Simulation summary

r2SCAN run on SrAu5 (space group F-43m) finished: lattice parameter a = 7.895 Å, crystal density = 14.47 g cm⁻³, average nearest-neighbor distance = 2.944 Å
r2SCAN run on hexagonal TiSiC2 (space group P6_3mc, No. 186) finished: lattice parameter a = 3.228 Å, c lattice constant = 10.37 Å
r2SCAN run on CaCu2Zn3 (space group P6/mmm), Na substituting for Ca, 1 in 6 finished: lattice parameter a = 5.198 Å, c lattice constant = 4.101 Å, mean distance between the dopant and its 18 nearest neighbours = 3.195 Å, per-atom volume change ΔV/V0 = -0.323 %
r2SCAN run on cubic HfIrSn (space group F-43m, No. 216) finished: lattice parameter a = 6.326 Å, crystal density = 12.84 g cm⁻³, average nearest-neighbor distance = 2.739 Å
r2SCAN run on tetragonal MgNbPt2 (space group P4/mmm, No. 123) finished: lattice parameter a = 2.878 Å, c lattice constant = 7.635 Å, crystal density = 13.32 g cm⁻³, average nearest-neighbor distance = 2.776 Å
r2SCAN run on tetragonal InGa2Sb3 (space group I-4m2, No. 119), pressurized to 2 GPa finished: lattice parameter a = 4.380 Å, c lattice constant = 18.64 Å, crystal density = 5.755 g cm⁻³, average nearest-neighbor distance = 2.663 Å, shortest center-to-vertex distance in the Ga coordination polyhedron = 2.640 Å, longest Ga bond length in the first coordination shell = 2.646 Å
PBEsol run on tetragonal Pd4S (space group P-42_1c, No. 114) finished: lattice parameter a = 5.100 Å, c lattice constant = 5.544 Å, crystal density = 10.54 g cm⁻³, average nearest-neighbor distance = 2.334 Å [experiment: a = 5.115, c = 5.59 Å (tetragonal, Pd4Se type), density = 10.27 g/cm³ (single crystal, 298 K)]
AM05 run on orthorhombic Al2W3O12 (space group Pbcn, No. 60) finished: lattice parameter a = 12.762 Å, lattice parameter b = 9.121 Å, c lattice constant = 9.215 Å
PBEsol run on rhombohedral GdOH (space group R-3m, No. 166) finished: lattice parameter a = 3.796 Å, c lattice constant = 18.68 Å, crystal density = 7.448 g cm⁻³, average nearest-neighbor distance = 2.285 Å, shortest center-to-vertex distance in the O coordination polyhedron = 2.261 Å, longest O bond length in the first coordination shell = 2.335 Å
r2SCAN run on orthorhombic Ge4SPoTe2 (space group Fmm2, No. 42) finished: lattice parameter a = 8.177 Å, lattice parameter b = 11.86 Å, c lattice constant = 8.979 Å, crystal density = 6.000 g cm⁻³, average nearest-neighbor distance = 2.653 Å, average Ge nearest-neighbor distance = 2.582 Å
r2SCAN run on In2GaAl2As5 (space group Imm2) finished: lattice parameter a = 4.127 Å, lattice parameter b = 4.131 Å, c lattice constant = 29.27 Å
r2SCAN run on HfZr2O (space group C2), at 6 GPa finished: lattice parameter a = 5.526 Å, lattice parameter b = 9.646 Å, c lattice constant = 5.098 Å, crystal density = 9.212 g cm⁻³, average nearest-neighbor distance = 2.226 Å, shortest center-to-vertex distance in the Zr coordination polyhedron = 2.240 Å